| Crystal | Symmetry | Theory | Result |
|---|---|---|---|
| Ru2Rh | C2/m | DFT-r2SCAN | elastic tensor component C44 172 GPa; elastic tensor component C55 183 GPa; elastic tensor component C66 143 GPa; elastic tensor component C15 -49.2 GPa; elastic tensor component C25 6.1 GPa; elastic tensor component C35 15.7 GPa |
| AuSnF | C2, No. 5 | DFT-r2SCAN | elastic tensor component C44 12.3 GPa; elastic tensor component C55 13.3 GPa; elastic tensor component C66 20.2 GPa; elastic tensor component C15 -4.3 GPa; elastic tensor component C25 -0.9 GPa; elastic tensor component C35 -5.3 GPa |
| ErNi2Al3 | P6/mmm, No. 191 | DFT-r2SCAN | elastic tensor component C11 221 GPa; elastic tensor component C12 77.0 GPa; elastic tensor component C13 69.5 GPa; elastic tensor component C33 265 GPa; elastic tensor component C44 84.9 GPa |
| C6H10N4O4 | P-1, No. 2 | r²SCAN+rVV10 | elastic tensor component C24 -8.2 GPa; elastic tensor component C25 -1.7 GPa; elastic tensor component C26 15.3 GPa; elastic tensor component C34 -5.8 GPa; elastic tensor component C35 12.0 GPa; elastic tensor component C36 -0.1 GPa |
| MgSiAsP | Cc, No. 9 | DFT-r2SCAN | elastic tensor component C46 -0.9 GPa |
| DyPS4 | I4_1/acd, No. 142 | DFT-r2SCAN | elastic tensor component C11 67.7 GPa; elastic tensor component C12 32.6 GPa; elastic tensor component C13 28.3 GPa; elastic tensor component C33 102 GPa; elastic tensor component C44 27.8 GPa; elastic tensor component C66 26.1 GPa |
| LAMOX | P1, No. 1 | DFT-r2SCAN | elastic tensor component C45 -1.8 GPa; elastic tensor component C46 -3.6 GPa; elastic tensor component C56 5.0 GPa |
| Ba2Ag3InGa4 | P-4m2, No. 115 | DFT-r2SCAN | elastic tensor component C11 92.2 GPa; elastic tensor component C12 23.1 GPa; elastic tensor component C13 44.5 GPa; elastic tensor component C33 79.2 GPa; elastic tensor component C44 32.5 GPa; elastic tensor component C66 15.8 GPa |
| MnIrS3 | R-3, No. 148 | DFT-r2SCAN | elastic tensor component C11 187 GPa; elastic tensor component C12 84.7 GPa; elastic tensor component C13 76.1 GPa; elastic tensor component C33 120 GPa; elastic tensor component C44 44.5 GPa; elastic tensor component C14 3.3 GPa |
| K3GaSe3 | P21/c | r²SCAN+rVV10 | elastic tensor component C44 7.2 GPa; elastic tensor component C55 11.4 GPa; elastic tensor component C66 4.6 GPa; elastic tensor component C15 3.9 GPa; elastic tensor component C25 -3.9 GPa; elastic tensor component C35 3.4 GPa |
| La2Ir4AsP3 | P-4m2, No. 115 | DFT-r2SCAN | elastic tensor component C11 256 GPa; elastic tensor component C12 144 GPa; elastic tensor component C13 137 GPa; elastic tensor component C33 289 GPa; elastic tensor component C44 95.5 GPa; elastic tensor component C66 91.5 GPa |
| β-GaO(OH) | Pmn21 | DFT-r2SCAN | elastic tensor component C44 130 GPa; elastic tensor component C55 88.5 GPa; elastic tensor component C66 83.1 GPa |